| crystal | symmetry | system | theory | remark | result |
|---|---|---|---|---|---|
| C₁₀H₁₂MnN₂O₆ | C2/c, #15 | - | r2SCAN+rVV10 | - | magnetic transition temperature (MFA) 14 K; Weiss constant θ -14 K; spin wave (SW) bandwidth W_SW 1.4 meV; fastest spin-wave speed 0.90 km/s; smallest spin wave velocity 0.05 km/s |
| Fd-3m Si(100) on I4/mmm Sr2ZnN2(001) | - | - | r2SCAN+rVV10 with HSE06 band edges | - | band offset VBM(Si) − VBM(Sr₂ZnN₂) 0.148 eV; band offset CBM(Si) − CBM(Sr₂ZnN₂) -0.357 eV |
| CaHfPt₂ | P4/mmm, #123 | - | DFT (r2SCAN) | - | main component V_zz of the EFG tensor at Ca -2.44 ×10²¹ V/m²; Ca quadrupolar asymmetry parameter η_Q 0.00; magnitude of e²qQ/h at the Ca site 2.41 MHz; highest-frequency Ca NQR line 0.516 MHz; Hf quadrupolar asymmetry parameter η_Q 0.00 |
| As₃Cd₃HgPSb₄ | R3m, #160 | - | hybrid DFT (HSE06) | - | enthalpy of formation 0.13 eV atom⁻¹ |
| O₆Pb₂Rb₂Te | C2/m, #12 | - | r2SCAN + SOC | - | spin splitting ΔE_VB 0.00 meV; coefficient α of the SOC-induced valence-band spin splitting 0.00 eV Å; conduction band spin-splitting energy 0.00 meV; spin-splitting coefficient α_CB 0.00 eV Å |
| Y4ZnN2S | P-6m2 | - | DFT (r2SCAN) | - | CIELAB lightness L* 60; a* coordinate in CIELAB color space 0.00; colour coordinate b* 3; chroma C* 3 |
| Ba₃O₂₀Si₄TeZn₆ | C2/m, #12 | (1 0 0) face, terminated by 3 O, with BaZn₂Te beneath, from the bulk band edges | DFT (r2SCAN) | - | surface electron affinity (EA) 3.20 eV |
| amorphous Al₀.₉₃Hf₀.₀₇Ox | - | - | r2SCAN+rVV10 | a learned potential made the glass | harmonic specific heat at 500 K 0.846 J/g·K; harmonic specific heat at 600 K 0.890 J/g·K |
| AlFeNiSc | F4̄3m, #216 | - | DFT (r2SCAN) | - | volume 14.0 Å3/atom |
| monolayer WSe2 on Zr(0001) | - | - | r2SCAN+rVV10 | - | work of separation without relaxation 1.985 J/m²; interlayer distance 2.036 Å; WF of the contact 4.323 eV; VL shift on addition of the two-dimensional layer -0.285 eV |
| NaO₁₂Pu₄ | P1̄, #2 | - | r2SCAN+U | - | magnetic moment per atom 0.41 μB per atom |
| ordered Hf₀.₅Zr₀.₅O₂ | Pc, #7 | aluminum substituting for hafnium neighboring yttrium substituting for hafnium, an ordered alloy | hybrid DFT (HSE06) | - | association energy (E_F = E_v + E_g/2, energy cost of separating the pair) -0.02 eV; association energy (n-type limit, E_F = E_c, energy cost of separating the pair) -0.02 eV |
| AgGeO₅Sb | C2/c, #15 | - | DFT (r2SCAN) | - | main component V_zz of the EFG tensor at Ag 10.6 ×10²¹ V/m²; Ag quadrupolar asymmetry parameter η_Q 0.21; main component V_zz of the EFG tensor at Ge -2.13 ×10²¹ V/m²; Ge quadrupolar asymmetry parameter η_Q 0.39; magnitude of e²qQ/h at the Ge site 10.1 MHz; highest-frequency Ge NQR line 1.66 MHz |
| Hf₄CuSi₄ in contact with O-terminated diamond(111) | - | - | r2SCAN with HSE06 band edges | this method failed its lab check | Schottky barrier Φ_n 2.73 eV; Schottky barrier Φ_p 2.57 eV |
| Ca2La2MgTi3O12 | P1 | - | DFT (r2SCAN) | - | K/G 1.73; longitudinal sound velocity 7.45 km/s; shear sound velocity 4.26 km/s; average speed of sound 4.73 km/s; Debye temperature 620 K; amorphous limit of the lattice thermal conductivity 1.7 W/m-K |
| ordered MnS₀.₇₅Se₀.₂₅ | Cm, #8 | on the lattice of Cd4S3Se | DFT (r2SCAN) | - | wavenumber of the lowest-lying optical phonon at the Brillouin zone centre (negative if imaginary) 66.21 cm^-1 |
| Cs₂KRbTe₂ | P4̄m2, #115 | - | hybrid DFT (HSE06) | doubtful: it includes the strain energy of another functional's geometry | CsRbTe–CsKTe mixing energy (F4̄3m endmembers as reference) 0.508 meV/atom |
| Ca₂F₆Sr | I4/mmm, #139 | conduction-band electrons | HSE06 + SOC | - | largest ratio of power factor to scattering time at 300 K 3.1 ×10¹⁰ W/(m K² s); largest ratio of power factor to scattering time at 600 K 8.7 ×10¹⁰ W/(m K² s); largest ratio of power factor to scattering time at 900 K 15 ×10¹⁰ W/(m K² s) |
| Ti2Co6B | Fm-3m | (110) surface, ending in 2 Co over Ti2Co2B | DFT (r2SCAN) | - | azimuthally averaged tensile surface stress 2.4 N/m |
| CdI2-type zirconium ditelluride | - | at 300 K | r2SCAN+rVV10 | - | v_median of heat carriers along the axis of smallest κ 1.0 km/s; median relaxation time of heat-carrying phonons along the lowest-κ direction 52 ps |
| CdInLiSe₃ | Cm, #8 | - | r2SCAN+rVV10 | - | electron band mass 0.18 m0 |
| BC₃ClCsF₉ | P2₁3, #198 | neutral fluorine vacancy, site 12b at 0.01 0.74 0.95, F-rich | DFT (r2SCAN) | - | defect formation energy without geometry optimisation 4.52 eV; change in total magnetic moment 1 μ_B |
| AuLa₆Se₅ | C2/m, #12 | - | r2SCAN+rVV10 | - | bulk modulus B_0 71 GPa |
| BaIn₄IrRh₂ | R3̄m, #166 | +3% biaxial strain in the (11-20) plane | PBEsol+DMFT | - | maximum long-time d-shell magnetic moment in the paramagnetic phase 0.055 μ_B; largest instantaneous d-shell magnetic moment 1.143 μ_B; effective mass enhancement 1.060 |
| BaAgNbSe4 | P21/m | - | r2SCAN+rVV10 | has imaginary modes; without LO-TO splitting | top zone-centre optical mode 335 cm^-1 |
| BaGe7P12 | R-3 | holes | HSE06 + SOC | - | (S²σ/τ)_max at T = 300 K subject to abs(S) ≥ 100 μV/K 11 ×10¹⁰ W/(m K² s) |
| IrRhZr₂ | Cmcm, #63 | - | DFT (r2SCAN) | - | reflectance dip wavelength 390 nm; minimum reflectance of the dip 45 % |
| Ac₃InS₆ | Cmc2₁, #36 | - | strained cells' stresses (r2SCAN+rVV10) | - | P-wave modulus (AMSET input) 86 GPa |
| Ga₂Se₅ | I4/m, #87 | (1 1 0) face | DFT (r2SCAN) | - | surface ionization energy 5.79 eV |
| Cu₇Na₁₁O₁₂ | Cm, #8 | - | r2SCAN+U | - | bulk modulus B_0 69 GPa |
| Ba₂Cu₂F₂STe | P4mm, #99 | - | DFT (r2SCAN) | signs depend on the cell's orientation | second-order nonlinear coefficient d31 4.04 pm/V; second-order nonlinear coefficient d33 1.36 pm/V |
| Na2Mo3Te3O16 | C2 | - | DFT (r2SCAN) | - | number of electrons in occupied 4d states per Mo atom 3.4; molybdenum 4d band centre (filled states only, valence band top at zero) -4.45 eV; number of electrons in occupied 5s states per Te atom 1.4; tellurium 5s band centre (filled states only, valence band top at zero) -8.08 eV; number of electrons in occupied 5p states per Te atom 1.8; tellurium 5p band centre (filled states only, valence band top at zero) -4.45 eV |